r²SCAN predicts that Sr<sub>2</sub>InOsO<sub>6</sub> (P2<sub>1</sub>/c) has a Wulff shape elongation of 1.06, an equilibrium morphology flatness of 1, a largest {hkl} Wulff area fraction of 25 %, a Wulff-averaged surface energy of 1.266 J/m2, a ΔE<sub>f</sub> (5 nm particle) of -2.100 eV/atom and an equilibrium morphology sphericity of 0.94.
r²SCAN+D4 gives Bi<sub>2</sub>SbSe<sub>3</sub> (P-3m1) a Wulff shape elongation of 1, an equilibrium morphology flatness of 3.78, a largest {hkl} Wulff area fraction of 64 %, a Wulff-averaged surface energy of 0.27 J/m2, a ΔE<sub>f</sub> (5 nm particle) of -0.276 eV/atom and an equilibrium morphology sphericity of 0.70.
r²SCAN predicts that Ti<sub>2</sub>CN (I4<sub>1</sub>/amd) has a Wulff shape elongation of 1.02, an equilibrium morphology flatness of 1, a Wulff-averaged surface energy of 1.62 J/m2, a ΔE<sub>f</sub> (5 nm particle) of -1.359 eV/atom and an equilibrium morphology sphericity of 0.81.
r²SCAN gives TiO<sub>2</sub>-B a Wulff shape elongation of 1.38, an equilibrium morphology flatness of 1.126, a largest {hkl} Wulff area fraction of 36 %, a Wulff-averaged surface energy of 0.78 J/m2, a ΔE<sub>f</sub> (5 nm particle) of -3.243 eV/atom and an equilibrium morphology sphericity of 0.86. Measurements on TiO2 (rutile, P42/mnm) find a mean surface energy of 2.2 J/m² (calorimetry).
r²SCAN+rVV10 predicts that FeAsS (P21/c) has a Wulff shape elongation of 1.03, an equilibrium morphology flatness of 1.106, a largest {hkl} Wulff area fraction of 25 %, a Wulff-averaged surface energy of 1.62 J/m2, a ΔE<sub>f</sub> (5 nm particle) of -0.221 eV/atom and an equilibrium morphology sphericity of 0.92.
r²SCAN+rVV10 gives ScAsTe (Pnma) a Wulff shape elongation of 1.123, an equilibrium morphology flatness of 1.07, a largest {hkl} Wulff area fraction of 31 %, a Wulff-averaged surface energy of 0.81 J/m2, a ΔE<sub>f</sub> (5 nm particle) of -0.995 eV/atom and an equilibrium morphology sphericity of 0.95.
r²SCAN predicts that Sc5O7 (C2/m) has a Wulff shape elongation of 1.04, an equilibrium morphology flatness of 1.09, a largest {hkl} Wulff area fraction of 34 %, a Wulff-averaged surface energy of 1.344 J/m2, a ΔE<sub>f</sub> (5 nm particle) of -3.572 eV/atom and an equilibrium morphology sphericity of 0.91.
r²SCAN+rVV10 predicts that ThCu4Al8 (I4/mmm) has a Wulff shape elongation of 1.03, an equilibrium morphology flatness of 1, a largest {hkl} Wulff area fraction of 29 %, a Wulff-averaged surface energy of 1.397 J/m2, a ΔE<sub>f</sub> (5 nm particle) of -0.134 eV/atom and an equilibrium morphology sphericity of 0.96.